Calculated properties

With r2SCAN+U, we obtain for Cs5RbZnFeO5 (Cm, #8) an effective density of states for holes at T = 300 K of 1e+21 cm⁻³, a valence-band separation Ev1 − Ev2 within the VBM spin channel of 0.11 eV and a separation of the valence-band edges of the two spin channels of 0.22 eV. With r2SCAN+U, we obtain for HgNi2TeO6 (R3) an effective density of states for holes at T = 300 K of 1.8e+20 cm⁻³, a valence-band separation Ev1 − Ev2 within the VBM spin channel of 0.00 eV and a separation of the valence-band edges of the two spin channels of 0.22 eV. Calculations on CsMn2SnCl8 (P-3, #147) with r2SCAN+U+rVV10 yield an effective density of states for holes at T = 300 K of 1e+21 cm⁻³, a valence-band separation Ev1 − Ev2 within the VBM spin channel of 1.24 eV and a separation of the valence-band edges of the two spin channels of 0.90 eV. With r2SCAN+U, we obtain for CoV3(PO4)6 (P1, #1) an effective density of states for holes at T = 300 K of 6.9e+20 cm⁻³, a valence-band separation Ev1 − Ev2 within the VBM spin channel of 0.00 eV and a separation of the valence-band edges of the two spin channels of 0.05 eV.